First-principles data

Task: estimate the r2SCAN+rVV10 result for C₃H₁₅Cl₃MnNO₃P (P2₁, No. 4).
Answer: Curie–Weiss temperature -2.9 K

Task: estimate the r2SCAN result for S1 Y8 Zn2 (C2/m, No. 12).
Answer: Curie–Weiss temperature 158 K

Task: estimate the r2SCAN+U+rVV10 result for Cl8 Co2 Li1 Tl3 (P3̄m1, No. 164).
Answer: Curie–Weiss temperature -12 K

Q: What does r2SCAN give for F6 Mg1 Ta1 (P1̄, No. 2)?
A: The Curie–Weiss temperature is 0.54 K.

Q: What does r2SCAN give for Gd1 Mn1 Rb1 Te3 (Cmcm, No. 63)?
A: The Curie–Weiss temperature is -100 K.

Q: What does r2SCAN+U give for Tl3TiF6 (Immm)?
A: The Curie–Weiss temperature is -0.56 K.

Task: estimate the r2SCAN+U+rVV10 result for Fr1 I3 Ti1 (C2/m, No. 12).
Answer: Curie–Weiss temperature -64 K

Task: estimate the r2SCAN result for CaIrO3-type iron(III) oxide.
Answer: Curie–Weiss temperature -811 K and magnon bandwidth 115 meV
When Fe2O3 (hematite, R-3c) is measured, the Curie-Weiss temperature is -2000 K.

Q: What does r2SCAN+rVV10 give for C18H14MnN8O4 (P-1)?
A: The Curie–Weiss temperature is -1.3 K.

Q: What does r2SCAN give for In4 Sc1 Ti2 (I4/mmm, No. 139)?
A: The Curie–Weiss temperature is 285 K.

Task: estimate the r2SCAN result for Ru3 Si2 V1 (P4/mmm, No. 123).
Answer: Curie–Weiss temperature 585 K

Q: What does r2SCAN+U+rVV10 give for FeC₄O₄·2H₂O (R3̄, No. 148)?
A: The Curie–Weiss temperature is -4.0 K.

Task: estimate the r2SCAN+U result for Eu1 Mg1 Na2 Sb2 (Pmc2₁, No. 26).
Answer: Curie–Weiss temperature -8.4 K

Q: What does r2SCAN give for Cu1 Mg2 O8 V2 (P2₁/c, No. 14)?
A: The Curie–Weiss temperature is 3.2 K.

Q: What does r2SCAN give for Ag1 F5 Ir1 (C2/c, No. 15)?
A: The Curie–Weiss temperature is -8.0 K.

Task: estimate the r2SCAN result for Ag2 S6 Sn1 V3 (P6̄2m, No. 189) (remark: With all its spins parallel, the crystal lies 4.5 meV per spin above this order in r2SCAN, which is far less than in the model. So its spins don't follow the model, and none of these values can be relied on).
Answer: Curie–Weiss temperature -68 K

Q: What does r2SCAN+rVV10 give for Gd4Se3S4 (C2/m)?
A: The Curie–Weiss temperature is -20 K.

Task: estimate the r2SCAN result for Mg1 O6 Rh1 Sr2 (I4/m, No. 87).
Answer: Curie–Weiss temperature -307 K

Q: What does r2SCAN give for Rb3Cd2PdF9 (P-3m1)?
A: The Curie–Weiss temperature is -67 K.

Task: estimate the r2SCAN+rVV10 result for C₁₂H₃₄Gd₂N₂O₂₆P₄ (P1̄, No. 2).
Answer: Curie–Weiss temperature -0.18 K

Task: estimate the r2SCAN+U result for CrVO3 (P-1).
Answer: Curie–Weiss temperature -74 K

Task: estimate the r2SCAN result for h-yttrium orthoferrite (P6₃/mmc, No. 194).
Answer: Curie–Weiss temperature -995 K

Task: estimate the r2SCAN result for Mn1 O6 Pt2 (P3̄1m, No. 162).
Answer: Curie–Weiss temperature -119 K

Task: estimate the r2SCAN result for As2 Co2 N1 Sr2 (C2/m, No. 12) (remark: With all its spins parallel, the crystal lies 88 meV per spin above this order in r2SCAN, which is far less than in the model. So its spins don't follow the model, and none of these values can be relied on).
Answer: Curie–Weiss temperature -721 K